Formula  Space group  Functional  Remark  Result
Pr2Ti2O5S2  I4/mmm  HISS  other calculations of this phase find no net moment  total spin moment per formula unit 4.00 μB
NiGe₂O₅  Pmn2₁  r2SCAN+U  -  magnetic moment 0.00 μB/formula unit